MoGa2As4 (P-6m2) was studied in LDA, where its D_calc equals 6.18 g cm⁻³ and its total DOS at the Fermi energy equals 0.07 per eV per atom.
Within r²SCAN, Ag2ZrTeO6 (R-3) (at 300 K) is found to have a 50% quantile of the κL-weighted phonon frequency distribution of 87 cm^-1 and a 90% quantile of the κL-weighted phonon frequency distribution of 210 cm^-1.
Within r2SCAN+rVV10, Y5TeSe5 (C2/m) is found to have an Y 4d PDOS per atom integrated over occupied states of 2.1, a Te 5s PDOS per atom integrated over occupied states of 1.6, an occupied Te 5s band center relative to the Fermi level of -13.19 eV, a Te 5p PDOS per atom integrated over occupied states of 4.4, an occupied Te 5p band center relative to the Fermi level of -4.87 eV and a Se 4p PDOS per atom integrated over occupied states of 4.7.
Pd7Sb (Fm-3m) was studied in PBEsol, where its νH equals 0.392, its speed of sound (longitudinal, polycrystalline) equals 4.601 km/s, its transverse wave speed cT in a polycrystalline solid equals 1.937 km/s and its Debye temperature from elastic wave velocities equals 263.5 K.
Within r2SCAN with HSE06 band edges, Tb at the Pr position in BaPr2Sc2O7 (P42/mnm) (in the growth that favours it most) (remark: further charges may be stable) is found to have a formation energy at the VBM for charge state 0 of 0.12 eV.
Within MACE-MPA-0 (machine-learned potential), In3AlO (Pm-3m) (on the lattice of Sc3AlO) is found to have a speed of sound (longitudinal, polycrystalline) of 3.388 km/s, a transverse wave speed cT in a polycrystalline solid of 2.375 km/s and a Debye temperature from elastic wave velocities of 298.6 K.
K2PtIn2O6 (C2/m) was studied in r2SCAN+SOC, where its VB spin splitting equals 0.00 meV, its valence-band spin-splitting coefficient α equals 0.00 eV Å, its spin-orbit-induced spin splitting in the conduction band equals 0.00 meV and its conduction-band spin-splitting constant α equals 0.00 eV Å.
Within LDA (VWN), CoPd2 (Cmcm) is found to have a DOS within ~0.2 eV of EF of 1.139 states/eV per atom, a spin polarization around the Fermi energy of -68.82 % and a highest spin moment of any atom of 1.979 Bohr magnetons.
Within r²SCAN, Fe2TiSi (Fm-3m) is found to have an E_above_hull of 0.0 meV/atom, a crystal binding energy relative to isolated atoms of 5.20 eV/atom and a D_calc of 6.93 g cm⁻³.
Within PBEsol, RbAgTl2BrCl3 (Pm) is found to have a formation energy per atom of -1.06 eV/atom.
Cd5TeS4 (R3m) was studied in r2SCAN+rVV10, where its lattice vibrational free energy at 50 K equals 28 meV/atom, its lattice vibrational free energy at 100 K equals 21 meV/atom, its lattice vibrational free energy at 298 K equals -39 meV/atom, its lattice vibrational free energy at 600 K equals -191 meV/atom and its lattice vibrational free energy at 1000 K equals -452 meV/atom.
A (10-11) slab of PbSnTe2 (R-3m) (terminated by half a plane of Sn, with Te beneath) was studied in r2SCAN+rVV10, where its mean of the two principal surface stresses (tension positive) equals 0.1 N/m.
Within r2SCAN+rVV10, TcClF3 (Cmm2) is found to have a net spin moment of 0.00 μB per atom.
Within r²SCAN, KDyTe2 (R-3m) is found to have a r2SCAN high-frequency relative permittivity of 5.92.
AgInF4 (C2/c) was studied in r²SCAN, where its mean atomic volume equals 14.4 Å³/atom.
Within r²SCAN, MgRhPdAl (F-43m) is found to have a calculated energy gap of 0.00 eV.
PrMg2(110)/As2Se3(010) was studied in r2SCAN+rVV10, where its minimum interfacial distance equals 2.50 Å and its dipole potential step across the interface equals -1.41 eV.
V2F7 (C2/c) was studied in r2SCAN+U, where its mean atoms-in-molecules (AIM) charge on V equals 2.31 e and its mean atoms-in-molecules (AIM) charge on F equals -0.66 e.
ScNbMoC3 (P3m1) was studied in PBEsol, where its bulk modulus K equals 276 GPa.
Y2MgGeC (P4/mmm) was studied in HSE06, where its calculated energy gap equals 0.00 eV.
Within HSE06, Ga2BNP2 (Cm) is found to have a calculated min. direct gap of 1.496 eV.
Within MEAM (force field), MnCo (Pmma) (-0.5% biaxial strain in the (001) plane) (remark: without LO-TO splitting) is found to have a top zone-centre optical mode of 259 cm^-1.
Within HSE06, K2CoBr6 (R-3m) is found to have a calculated band gap in one spin channel of 2.47 eV.
Cu2NiAsO6 (C2/c) was studied in r2SCAN+U, where its band gap pressure coefficient equals 3.7 meV/GPa, its calculated band-gap deformation potential dE_g/d ln V equals -0.48 eV, its calculated volume deformation potential of the minimum direct band gap equals -0.03 eV, its log-log slope of magnetic moment versus volume equals 0.58 and its bulk modulus under hydrostatic loading equals 129 GPa.
Within mTASK, CsNaMg2P2 (P4mm) is found to have an electron effective mass m* of 0.47 mₑ.
Cd5SSe4 (I4/m) was studied in HSE06 (remark: doubtful), where its calculated min. direct gap equals 0.940 eV.
Within r²SCAN, BaSrCa2In4 (R-3m) is found to have an interband imaginary permittivity ε″ at 0.5 eV of 60, an interband imaginary permittivity ε″ at 0.75 eV of 23, an interband imaginary permittivity ε″ at 1 eV of 16, an interband imaginary permittivity ε″ at 1.25 eV of 18, an interband imaginary permittivity ε″ at 1.5 eV of 18 and an interband imaginary permittivity ε″ at 2 eV of 11.
wurtzite BP (P63mc) was studied in r²SCAN, where its B 2p PDOS per atom integrated over occupied states equals 2.7, its mean energy of the filled boron 2p states measured from the valence band edge equals -5.55 eV, its P 3p PDOS per atom integrated over occupied states equals 3.1 and its mean energy of the filled phosphorus 3p states measured from the valence band edge equals -5.34 eV.
Within r²SCAN, Ti3InN (Pm-3m) is found to have a mean αL (1000 K) of 5.8 ppm/°C and a mean αL (1300 K) of 5.6 ppm/°C.
Ca2ScRuO6 (P21/c) was studied in r2SCAN shifted to the HSE06 gap, where its calculated onset–gap separation (E_onset − E_gap) equals 0.53 eV, its direct absorption edge (α = 10 μm⁻¹) equals 2.94 eV, its direct absorption coefficient at 589 nm equals 0.00 per μm and its theoretical maximum power conversion efficiency of a 0.5 μm thick solar cell from direct absorption equals 7.0 %.
Within r2SCAN with HSE06 band edges, N at the O position in huntite-type NdGa3(BO3)4 (site 9e at 0.59 0 0.5) (remark: further charges may be stable) is found to have a full width at half maximum of the emission band at 300 K for electron capture at charge 0 of 0.83 eV.
Within r2SCAN with HSE06 band edges, C on B's site in MgB2C2 (Cmce) (site 8e at 0.25 0.09 0.25, in the growth that favours it most) is found to have a formation energy with the Fermi level at midgap of 0.30 eV.